When La2ZnMnO6 in P21/c is calculated with r2SCAN+U, the bulk over shear modulus is 2.20, the longitudinal sound speed is 6.16 km/s, the transverse sound speed is 3.28 km/s, the mean sound speed is 3.66 km/s, the Debye temperature is 478 K and the minimum lattice thermal conductivity is 1.4 W/(m K).
We ran r2SCAN on Chevrel-phase DyMo6Se8 (remark: metallic, and in good metals electrons carry most of the heat) and found that its bulk over shear modulus is 2.04, its longitudinal sound speed is 4.25 km/s, its transverse sound speed is 2.31 km/s, its mean sound speed is 2.58 km/s, its Debye temperature is 280 K and its minimum lattice thermal conductivity is 0.66 W/(m K).